tetragonal AlCa2Ir4Si3 in P-4m2 / r2SCAN meta-GGA / shortest Ir–Si distance 2.40 Å / shortest Ir–Al distance 2.46 Å / shortest Ca–Ir distance 3.13 Å
Sc4CoAl3 in P4/mmm / r2SCAN meta-GGA / shortest Sc–Co distance 2.76 Å / shortest Sc–Al distance 2.92 Å